Computed values

At the r2SCAN meta-GGA level, Ti₅N₆ (space group C2/m, no. 12) shows a magnetic moment per formula unit of 0.00 μB. At the r²SCAN+U level, ZnMn₃O₄ (space group P1̄, no. 2) shows a magnetic moment per formula unit of 0.00 μB. According to DFT (PBEsol), Mn₂RuGaN (space group P4/mmm, no. 123) (remark: another spin order may be lower) has a magnetic moment per formula unit of 2.51 μB. At the r²SCAN+rVV10 level, BaLa₂O₄ (space group R3̄m, no. 166) shows a magnetic moment per formula unit of 0.00 μB. According to v2-sregTM, FePb (space group P6/mmm) (remark: another spin order may be lower) has a magnetic moment per formula unit of 2.35 μB. According to r2SCAN meta-GGA, NaMnRhF₆ (space group P4₂nm, no. 102) has a magnetic moment per formula unit of 0.00 μB. According to r2SCAN meta-GGA, MnTh₂N₃ (space group Immm, no. 71) has a magnetic moment per formula unit of 0.00 μB. At the DFT-LDA level, FeTaNbO6 (space group Cm) (remark: another spin order may be lower) shows a magnetic moment per formula unit of 4.00 μB. According to r2SCAN meta-GGA, CoIrGa₂ (space group P4/mmm, no. 123) has a magnetic moment per formula unit of 0.00 μB. At the DFT (PBEsol) level, HfVB₄ (space group P6/mmm, no. 191) shows a magnetic moment per formula unit of 0.00 μB. At the DFT (PBE) level, AgCd4Te5 (space group Imm2) shows a magnetic moment per formula unit of 0.00 μB. At the DFT (PBE) level, NdRhSn (space group P6̄2m, no. 189) (remark: 4f moments left out) shows a magnetic moment per formula unit of 0.00 μB.